Zr2IrAl3 (R-3m, rhombohedral); r²SCAN; volume of the conventional unit cell (hexagonal axes) 306.2 Å³; number of atoms in the cell 18
Mg2HfAu2Ga2 (R-3m, rhombohedral); r²SCAN; volume of the conventional unit cell (hexagonal axes, 21 atoms) 388.5 Å³
ScAlO3 (I4/mcm); GGA-PBE; volume of the conventional unit cell 192.4 Å³; number of formula units Z 4
ScNbO4 (Cmmm, orthorhombic); DFT-LDA; volume of the conventional unit cell 137.9 Å³; number of formula units Z 2